Within r2SCAN with HSE06 band edges, a Si-for-Sb substitution in PbSb2O6-type calcium metaantimonate (remark: further charges may be stable) is found to have an unpaired electron count at charge +1 of 2, an unpaired electron count at charge 0 of 1 and an unpaired electron count at charge -1 of 0.00.

Au2Ag3 (space group C2/m, #12) was studied in MACE-MPA-0 (machine-learned potential), where its bulk modulus B equals 98 GPa.

Within r2SCAN+U, CeCmV2O8 (space group I-4m2, #119) is found to have a formation energy relative to the convex hull of 2 meV/atom, a crystal density of 5.87 g cm⁻³ and a net magnetisation of 8 μB per formula unit.

La on Hg's site in HgIn4P4S (space group R3m) was studied in r2SCAN+rVV10 with HSE06 band edges, where its trap level E_t − E_v (+1/0) equals 1.16 eV and its trap depth E_c − E_t (+1/0) equals 0.01 eV.